1. ScZr2 (space group C2/c): DFT (r2SCAN) energy above the convex hull 9 meV per atom, crystal binding energy relative to isolated atoms 5.14 eV per atom, density of states at the Fermi energy 0.93 per eV per atom, bare electronic specific heat coefficient γ 6.60 mJ/(mol K²), density ρ 5.31 g/cm^3